Within PBEsol, B5AlN4As2 [P3m1] is found to have a unit-cell volume of 109.1 Å³ and a number of atoms in the cell of 12. HfCo6Ge6 [P6/mmm, hexagonal] was studied in PBEsol, where its unit-cell volume equals 165.1 Å³, its number of atoms in the cell equals 13 and its volume per atom equals 12.70 Å³. Ba6MoWO12 [R-3] was studied in PET-OMat-S (machine-learned potential), where its cell volume (hexagonal axes) equals 1149 Å³ and its number of formula units Z equals 3. Within PET-OMat-S (machine-learned potential), Ba2MgAgAu4Zn4 [C2/m] is found to have a cell volume (Z = 2) of 552.2 Å³ and a volume per atom of 23.01 Å³. Within r²SCANh, YScSe2 [R3m] is found to have a volume of the conventional unit cell (hexagonal axes) of 266.3 Å³ and a number of formula units Z of 3. Within mBEEF, SrLa2HfO6 [R3] is found to have a unit cell volume (hexagonal axes, 30 atoms) of 477.0 Å³. Ca3SiO [Imma, orthorhombic] was studied in SevenNet-0+D3(BJ) (machine-learned potential), where its unit-cell volume (Z = 4) equals 405.9 Å³. CsSnSe3 [P-1, triclinic] was studied in HSE06, where its volume of the conventional unit cell equals 374.7 Å³ and its number of formula units Z equals 2. Pb4STe3 [P-1] was studied in PBEsol, where its conventional cell volume equals 248.8 Å³ and its number of atoms in the cell equals 8. Within PBEsol, ZnGa2GeN4 [I-42m] is found to have a unit cell volume of 181.3 Å³ and a number of formula units Z of 2. α-magnesium hydride was studied in LAK, where its unit cell volume (6 atoms) equals 60.33 Å³. PbTeS3 [Pnma] was studied in r²SCAN+rVV10, where its unit-cell volume equals 491.6 Å³ and its number of formula units Z equals 4.